Computed values

compound & space group & functional & result \\
\hline
platinum germanide PtGe & P63/mmc & PET-OMat-S (machine-learned potential) & unit-cell volume 70.73 Å³; number of formula units Z 2 \\
Co2FeZn & P4/mmm & DFT-PBEsol & unit-cell volume (Z = 1) 44.44 Å³ \\
intermetallic RuCoAl & Cmcm & SevenNet-0 (machine-learned potential) & unit-cell volume (Z = 4) 152.6 Å³ \\
W2Ru3 & R-3m & RPBE & unit-cell volume (hexagonal axes, 15 atoms) 226.6 Å³ \\
intermetallic CoCu & P-6m2 & DFT-PBEsol & unit-cell volume 21.94 Å³; number of atoms in the cell 2 \\
WGaSi & P6122 & DFT-r2SCAN & unit-cell volume (Z = 6) 255.2 Å³ \\
Cu2 Se3 Si1 & Cc & r2SCAN+rVV10 & unit-cell volume 489.4 Å³; number of formula units Z 4; volume per atom 20.39 Å³ \\
LiZnSn & F-43m & DFT-r2SCAN & unit-cell volume 229.8 Å³; number of atoms in the cell 12 \\
IrGa2Al6 & P-62m & WC & unit-cell volume (Z = 1) 149.6 Å³ \\
intermetallic Pt8Ni & I4/mmm & DFT-PBEsol & unit-cell volume (Z = 2) 262.7 Å³; volume per atom 14.59 Å³ \\
ScAu2 & I4/mmm & BLYP & unit-cell volume (6 atoms) 119.0 Å³ \\
B11 TiAg & P4/nmm & DFT-PBEsol & unit-cell volume (4 atoms) 66.42 Å³; volume per atom 16.60 Å³ \\